Calculations on Zr3CoSi2 (space group No. 62) with r2SCAN yield a volume of 17.8 Å³/atom.